Q: What does HSE06 give for Be9O37Se9 [P1, no. 1]?
A: The calculated energy band gap is 4.93 eV.

Task: estimate the QSGW result for cristobalite-type BPO4 [I-4] (on the r2SCAN structure).
Answer: calculated energy band gap 12.78 eV

Q: What does LAK give for Ge3Se2Te [P2/m, no. 10]?
A: The calculated energy band gap is 0.00 eV.

Q: What does vdW-DF3-opt1 give for LiAlS2 [I-42d]?
A: The calculated energy band gap is 3.44 eV.

Q: What does HSE06 give for Au4Co4W [Cm, no. 8]?
A: The calculated energy band gap is 0.00 eV.

Task: estimate the r2SCAN result for Ag5Au3Ba2 [Ibam, no. 72].
Answer: calculated energy band gap 0.00 eV

Q: What does N12-SX give for H2RbSn [C2, no. 5]?
A: The calculated energy band gap is 2.47 eV.

Task: estimate the r2SCAN result for AsBeK [C2/m, no. 12].
Answer: calculated energy band gap 1.99 eV

Task: estimate the RS-DDH result for AlPSe [P21/m, no. 11].
Answer: calculated energy band gap 1.69 eV

Task: estimate the LDA result for NbS2Se4W2 [P3m1, no. 156].
Answer: calculated energy band gap 0.00 eV

Q: What does HSE06 give for F6K2Sn [P-31m, no. 162]?
A: The calculated energy band gap is 7.83 eV.

Q: What does HSE06 give for O4Ra2Zr [I4/mmm, no. 139]?
A: The calculated energy band gap is 4.53 eV.

Q: What does HSE06 give for CNNbTa [P63mc, no. 186]?
A: The calculated energy band gap is 0.00 eV.

Task: estimate the HSE06 result for AgAtTe [C2/m, no. 12].
Answer: calculated energy band gap 0.75 eV

Task: estimate the G0W0 from HSE06 result for rocksalt OV (using the r2SCAN+U-optimized structure).
Answer: calculated energy band gap 3.29 eV

Task: estimate the OFR2 result for InSn2Ti6 [P-62m, no. 189].
Answer: calculated energy band gap 0.00 eV